Formula & Symmetry & Case & Theory & Remark & Result \\
\hline
Nb$_3$WZr$_2$ & R$\bar{3}$m & - & r2SCAN & - & N(E$_F$) with SOC 1.52 per eV per atom; cohesive energy per atom with spin-orbit coupling (SOC) 6.28 eV/atom \\
CsNbO(SO4)2 & Pnma & - & r2SCAN & - & volumetric mass density 3.47 g/cc \\
CSc$_3$Tl & Pm$\bar{3}$m & p-type conduction & r²SCAN+SOC & The undoped crystal's own electrons and holes change the coefficient by 10 μV/K or more up to 10²⁰ per cm³ at 300 K, up to 10²⁰ at 600 K and up to 10²¹ at 900 K, and the second set's often at heavier doping and lower temperature too. Those values, of which some even have their sign reversed, hang on the overlap, and on giving electrons and holes the same relaxation time. r2SCAN can close a real gap. HSE06 gives these bands no gap & (S²σ/τ)_max at T = 300 K 10 ×10¹⁰ W/(m K² s); (S²σ/τ)_max at T = 600 K 28 ×10¹⁰ W/(m K² s); (S²σ/τ)_max at T = 900 K 38 ×10¹⁰ W/(m K² s) \\
Tl2Ag2HgZn3As4Se12 & P1 & - & r2SCAN & - & lattice thermal conductivity along the a axis at 300 K from the Boltzmann transport equation with r2SCAN 0.23 W/mK; κ$_{lat}$,b (300 K, BTE, r2SCAN) 0.26 W/mK; phonon thermal conductivity along the c axis at 300 K from r2SCAN Boltzmann transport calculations 0.37 W/mK; phonon mean free path at which the normalized cumulative κ$_L$ reaches 0.5 (BTE with r2SCAN, T = 300 K) 11.4 nm; κ$_L$ (avg., isotopically pure, 300 K, r2SCAN-BTE) 0.29 W/mK; four-phonon (4ph) share of scattering among the phonons responsible for heat transport at 300 K from the Peierls–Boltzmann equation in r2SCAN 22.9 % \\
CrCsKO$_4$ & P2$_1$/m & - & r²SCAN shifted to the HSE06 gap & - & static refractive index n(0) 1.82; electronic dielectric constant 3.30; refractive index n (λ = 589 nm) 1.86; Δn (long-wavelength limit) 0.022; double refraction for 589 nm light 0.024; Abbe no. 23 \\
Cu$_3$Mg$_4$ & P6/mmm & - & r2SCAN & metallic, and in good metals electrons carry most of the heat & B/G ratio 1.70; longitudinal sound velocity v$_L$ 5.50 km s⁻¹; transverse speed of sound 3.16 km s⁻¹; mean sound velocity v$_m$ 3.51 km s⁻¹; Debye temperature θ$_D$ 411 K; amorphous limit of the lattice thermal conductivity 1.0 W/mK \\
LiBaNpN3 & Cmcm & - & r2SCAN & - & average Bader charge of Li 0.84 e; average Bader charge of Ba 1.44 e; average Bader charge of Np 2.24 e; average Bader charge of N -1.51 e \\
AgGa$_2$In & P2$_1$/m & - & r2SCAN & - & real relative permittivity (n² − k²) at 633 nm -23; imaginary part of the dielectric function at 633 nm 28 \\
FeWO3F2 & Cmcm & - & r²SCAN+U & - & electron DOS effective mass 4.0 m0; conduction band effective density of states N$_c$ at 300 K 2e+20 per cm³; energy separation to the next conduction band of the same spin 0.00 eV; density-of-states mass m$_d$* for holes 28 m0; 300 K effective density of valence-band states N$_V$ 3.7e+21 per cm³; ΔE to next VB (same spin) 0.00 eV \\
InTe$_2$Y & Pmmn & - & r²SCAN+rVV10 & - & average Bader charge of Y 1.83 e; average Bader charge of In 0.54 e; average Bader charge of Te -1.18 e \\
Y8Si3Te3Se & R-3m & - & r²SCAN+D3(BJ)-ATM & - & N(E) within ~0.4 eV of E$_F$ 0.355 states/eV per atom \\
NiRuSn$_2$Ta$_2$ & I$\bar{4}$2d & CB electrons & r²SCAN+SOC & The undoped crystal's own electrons and holes change the coefficient by 10 μV/K or more up to 10¹⁹ per cm³ at 600 K and up to 10¹⁹ at 900 K, and the second set's often at heavier doping and lower temperature too. Those values hang on the gap, and on giving electrons and holes the same relaxation time. HSE06 gives these bands a gap of 0.64 eV & (S²σ/τ)_max at T = 300 K 6.9 ×10¹⁰ W/(m K² s); (S²σ/τ)_max at T = 600 K 19 ×10¹⁰ W/(m K² s); (S²σ/τ)_max at T = 900 K 32 ×10¹⁰ W/(m K² s) \\
AuBaTe$_3$Y & Cmcm & - & r²SCAN+rVV10 & - & n(Ba 5p) per atom summed over filled states 6.0; occupied Ba 5p band centre relative to the VBM -13.83 eV; n(Y 4d) per atom summed over filled states 1.9; n(Au 5d) per atom summed over filled states 9.8; occupied Au 5d band centre relative to the VBM -4.31 eV; n(Te 5s) per atom summed over filled states 1.8 \\
PdS$_2$Se$_2$ & P$\bar{1}$ & - & r2SCAN & - & average Bader charge of Pd 0.35 e; average Bader charge of Se -0.03 e; average Bader charge of S -0.14 e \\
B$_2$Ca$_3$IrNi$_6$ & R$\bar{3}$m & - & r2SCAN & - & bulk modulus 128 GPa \\
PrPt$_2$(111) (Fd$\bar{3}$m) on top of PbTiO$_3$(100) (P4mm) & - & - & r²SCAN+rVV10 & - & minimum interfacial distance 2.45 Å; interfacial dipole -0.350 eV \\
Na4Sc3VSe8 & R-3m & - & r2SCAN & - & m* of holes parallel to the (001) plane 0.78 m0; effective mass of holes in the c direction 10 m0 \\
AlIn$_2$Sb$_3$ & I$\bar{4}$m2 & CB electrons & r²SCAN+SOC & The undoped crystal's own electrons and holes change the coefficient by 10 μV/K or more up to 10¹⁸ per cm³ at 900 K, and the second set's often at heavier doping and lower temperature too. Those values hang on the gap, and on giving electrons and holes the same relaxation time. r2SCAN usually makes a gap too narrow. HSE06 gives these bands a gap of 0.70 eV & S (900 K, doping 1e+18 cm⁻³) -351 uV/K; S (900 K, doping 1e+19 cm⁻³) -271 uV/K; S (900 K, doping 1e+20 cm⁻³) -183 uV/K \\
ThCo2Ni3 & Cmmm & (010) surface & RPBE & - & non-dissociative N$_2$ adsorption energy with the RPBE functional -0.92 eV \\
BiCoS & Pmn2$_1$ & +0.75% equibiaxial strain in (010) & PBEsol & - & lowest zone-centre optic mode frequency (negative when imaginary) 83.90 cm^-1 \\
C(100) (Fd$\bar{3}$m) on top of MgSe(100) (Fm$\bar{3}$m) & - & - & r²SCAN+rVV10 & - & minimum interfacial distance 1.97 Å \\
(111)-oriented LuO$_3$Rh perovskite surface & - & - & r2SCAN & may be polar & specific surface energy 2.0 J m-2 \\
TiRh$_3$ contact to Ge(111) & - & - & r²SCAN with HSE06 band edges & this method failed its lab check & n-type Schottky barrier 0.63 eV; p-type Schottky barrier 0.02 eV \\
Ba3LaYS6 & R-3c & - & r²SCAN+rVV10 & - & n(S 3p) per atom summed over filled states 5.1; occupied S 3p band centre relative to the VBM -1.28 eV \\